Computed values

InPd₇ (No. 139) | GFN1-xTB (tight binding) | conventional cell volume 254.4 Å³ | number of formula units Z 2
Rb2CaH4 (I4/mmm) | r²SCAN | conventional cell volume (14 atoms) 297.2 Å³
GeSi₇ (No. 8) | GFN1-xTB (tight binding) | conventional cell volume 356.3 Å³ | number of formula units Z 2
Cs₃PCl₇ (No. 127) | r2SCAN+rVV10 | conventional cell volume (Z = 2) 680.9 Å³